Computed values

r²SCAN run on SrCu3O3 (strontium copper oxide) in P6122, #178 finished: theoretical band gap = 0.00 eV
r²SCAN run on K2BaCr2O8 (potassium barium chromium oxide) in R-3m, #166 finished: rms displacement at 298 K (K, c) = 0.120 Å, rms displacement at 298 K (K, perpendicular to c) = 0.134 Å, rms displacement at 298 K (Ba, c) = 0.092 Å, rms displacement at 298 K (Ba, perpendicular to c) = 0.208 Å, rms displacement at 298 K (Cr, c) = 0.099 Å, rms displacement at 298 K (Cr, perpendicular to c) = 0.105 Å
r2SCAN+rVV10 run on W(110) deposited on Ti-terminated Ti2SC(0001) finished: work of separation = 4.93 J/m², work of adhesion (at most twice the metal's surface energy) = 4.93 J/m², contact angle = 75.0 degrees, spacing = 2.39 Å
HSE06 + SOC run on Ag2GeTeS2 in Imm2, #44, hole carriers finished: highest power factor over relaxation time (300 K) = 5.0 ×10¹⁰ W/(m K² s), highest power factor over relaxation time (600 K) = 13 ×10¹⁰ W/(m K² s), highest power factor over relaxation time (900 K) = 24 ×10¹⁰ W/(m K² s)
r2SCAN+rVV10 run on Sr4As2O in I4/mmm, #139 finished: elastic constant (C11) = 118 GPa, elastic constant (C12) = 19.0 GPa, elastic constant (C13) = 25.9 GPa, elastic constant (C33) = 101 GPa, elastic constant (C44) = 32.3 GPa, elastic constant (C66) = 33.3 GPa
r2SCAN+rVV10 run on Ti2TaS6 in P-31m finished: permittivity at 633 nm (ε1) = 6.5, permittivity at 633 nm (ε2) = 12
r²SCAN run on Zr5Sn3Sb (zirconium tin antimonide) in P63/mcm, #193 finished: mean Bader charge (Zr) = 1.13 e, mean Bader charge (Sn) = -1.52 e, mean Bader charge (Sb) = -1.12 e
r²SCAN run on Sc6Si2C in Fm-3m, #225 finished: magnetisation = 0.12 T, spin polarisation at Fermi level = 2 %